{"formula": "RuScGe", "sg": "No. 189", "xc": "r²SCAN", "volume of the conventional unit cell (9 atoms) [Å³]": 144.9}
{"formula": "WNbS4", "sg": "No. 10", "xc": "GFN1-xTB (tight binding)", "volume of the conventional unit cell [Å³]": 97.93, "number of formula units Z": 1}